* Li$_4$OsO$_5$ [I4/m, tetragonal], osmium-189 Mössbauer spectra: r2SCAN isomer shift against a source of ¹⁸⁹Ir (Os) -0.75 mm/s
* MoN [P6$_3$/mmc, hexagonal]: r2SCAN plasma energy 6.8 eV, root mean square Fermi speed 0.72 ×10⁶ m/s, states of both spins at Fermi level 0.34 per eV per atom, electron phonon coupling lambda 0.76, transport electron phonon coupling 0.88, phonon energy below which half of the transport coupling lies 21 meV
* AuF2 [Immm]: rev-vdW-DF2 density of states within about 0.4 eV of the Fermi level 0.346 states/eV per atom
* perovskite-type RbNbO$_3$ [Amm2, orthorhombic]: r2SCAN shifted to the HSE06 gap refractive index at 589 nm (along a) 2.24, refractive index at 589 nm (along b) 2.22, refractive index at 589 nm (along c) 2.10